Simulation summary

Task: estimate the r2SCAN+U result for rhombohedral Ag2MnPdCl6 [R3, #146].
Answer: calculated smallest direct band-gap energy Eg,dir 1.27 eV

Q: What does hybrid DFT (HSE06) give for tetragonal Na3SiB3O8 [P-4, #81]?
A: The calculated smallest direct band-gap energy Eg,dir is 7.60 eV.

Task: estimate the hybrid DFT (HSE06) result for trigonal PbGe2O6 [P-31m, #162].
Answer: calculated smallest direct band-gap energy Eg,dir 1.74 eV

Q: What does DFT (r2SCAN) give for trigonal Rb3Li2TiF9 [P-3m1, #164]?
A: The calculated smallest direct band-gap energy Eg,dir is 3.92 eV.

Q: What does hybrid DFT (HSE06) give for rhombohedral Ra2AsI [R-3m, #166]?
A: The calculated smallest direct band-gap energy Eg,dir is 1.86 eV, the calculated Eg (with SOC) is 1.74 eV and the calculated minimum vertical band gap in the presence of SOC is 1.74 eV.

Q: What does hybrid DFT (HSE06) give for Rb2ZnNp3O12 [C2/m]?
A: The calculated smallest direct band-gap energy Eg,dir is 2.90 eV.

Q: What does hybrid DFT (HSE06) give for rhombohedral MnGe(SO4)3 [R3c, #161]?
A: The calculated smallest direct band-gap energy Eg,dir is 3.70 eV.

Q: What does DFT (r2SCAN) give for BaLu2S4 [Pnma]?
A: The calculated smallest direct band-gap energy Eg,dir is 2.03 eV.

Task: estimate the DFT (r2SCAN) result for monoclinic Ba2Mn2As2O [C2/m, #12].
Answer: calculated smallest direct band-gap energy Eg,dir 1.16 eV

Task: estimate the hybrid DFT (HSE06) result for monoclinic Ca2FeNb2O8 [C2/c, #15].
Answer: calculated smallest direct band-gap energy Eg,dir 2.90 eV

Task: estimate the hybrid DFT (HSE06) result for monoclinic SrAgCrTe3 [P21/m, #11].
Answer: calculated smallest direct band-gap energy Eg,dir 0.48 eV

Q: What does hybrid DFT (HSE06) give for tetragonal SrGe2As2 [P42mc, #105]?
A: The calculated smallest direct band-gap energy Eg,dir is 0.71 eV and the calculated Eg (with SOC) is 0.51 eV.

Q: What does DFT (LDA) give for cubic dinickel orthosilicate (Ni2SiO4) [Fd-3m, #227]?
A: The calculated smallest direct band-gap energy Eg,dir is 0.86 eV.

Task: estimate the r2SCAN+U+rVV10 result for CsVCl3 [P63/mmc].
Answer: calculated smallest direct band-gap energy Eg,dir 3.33 eV

Q: What does hybrid DFT (HSE06) give for CsSr2BiO5 [Immm]?
A: The calculated smallest direct band-gap energy Eg,dir is 2.87 eV, the calculated Eg (with SOC) is 2.81 eV and the calculated minimum vertical band gap in the presence of SOC is 2.91 eV.

Q: What does hybrid DFT (HSE06) give for Ca6As3P [P21/c]?
A: The calculated smallest direct band-gap energy Eg,dir is 1.73 eV and the calculated Eg (with SOC) is 1.71 eV.